TiOCl (Pmmn) / RPBE (remark: it relaxed far from the starting structure; in its own antiferromagnetic order) / net magnetic moment: 0.00 μB/formula unit
PaRu (Pm-3m) / PBE / total magnetic moment per formula unit: 0.00 μB
Ca3MnGe2O8 (C2/c) / r2SCAN (remark: another spin order may be lower) / total magnetic moment: 4.98 μB/formula unit
Ge3Ni12Zn (Im-3m) / r2SCAN (remark: another spin order may be lower) / total magnetic moment: 2.48 μB per formula unit
Co4Ge3In (R3) / optB88-vdW / magnetic moment: 1.06 μB/formula unit
AlBi3Ti5 (P6_3/mcm) / r2SCAN / magnetic moment: 0.00 μB/formula unit
BiCo2O6Tl (P4mm) / PBE+U / net magnetic moment: 0.00 μB/formula unit
CuInO6Sn2 (Pmm2) / PBE+U / total magnetic moment: 0.20 μB per formula unit
MnO8V2Zr (I-4m2) / r2SCAN+U / magnetic moment: 0.00 μB/formula unit
MgTa2O5 (Pca21) / r2SCAN / total spin moment: 0.00 μB per formula unit
Ga2KSn2 (I4/mmm) / r2SCAN / net magnetic moment: 0.00 μB per formula unit
Li2NpS6Sc2 (C2/m) / r2SCAN / total magnetic moment: 0.00 μB per formula unit